First-principles data

Compound & Space group & Theory & net magnetic moment per f.u. [μ_B] \\
\hline
In$_2$Sr$_2$O$_5$ & Pbcm & HSE06 & 0.00 \\